Computed values

r2SCAN meta-GGA gives PdCuZn3 (space group Pnma) a unit cell volume of 267.6 Å³, a number of formula units Z of 4 and a volume per atom of 13.38 Å³.
PET-OMat-S (machine-learned potential) predicts that Pb4SnSe3Te2 (space group R-3m) has a unit-cell volume (hexagonal axes) of 949.2 Å³ and a number of atoms in the cell of 30.
r2SCAN+rVV10 predicts that Cs2RbAlAs2 (space group Ibam) has a volume of the unit cell of 846.0 Å³, a number of formula units Z of 4 and a volume per atom of 35.25 Å³.
r2SCAN meta-GGA gives LaOs3Si2 (space group P6/mmm) a unit cell volume of 101.6 Å³, a number of formula units Z of 1 and a volume per atom of 16.94 Å³.
MACE-MPA-0+D3(BJ) (machine-learned potential) gives W3S4Se2 (space group Cm) a cell volume (18 atoms) of 338.6 Å³ and a volume per atom of 18.81 Å³.
r2SCAN meta-GGA gives LiCr5Se8 (space group R3m) a unit cell volume (hexagonal axes) of 1775 Å³ and a number of formula units Z of 6.
DFT (PBEsol) predicts that La3PdGe3 (space group Imm2) has a conventional cell volume (14 atoms) of 343.7 Å³ and a volume per atom of 24.55 Å³.
PET-OMat-S (machine-learned potential) predicts that HgMgTe2 (space group P3m1) has a unit cell volume of 142.7 Å³, a number of formula units Z of 1 and a volume per atom of 35.68 Å³.